Simulation summary

hybrid DFT (HSE06) run on triclinic Mg2B2O5, F incorporated on the O sublattice, 2i site at (0.27, 0.72, 0.51) finished: transition level above valence band (+1/-1) = 4.85 eV, transition level below conduction band (+1/-1) = 2.32 eV
r2SCAN+rVV10 run on BaLa2S4 (space group I-42d) finished: bulk modulus = 66 GPa
DFT (r2SCAN) run on SmCo2Ge2 (space group I4/mmm) finished: formation energy = -0.56 eV per atom
r2SCAN+U run on InGaNpCl6 (space group P42nm) finished: magnetic moment = 0.00 μB per atom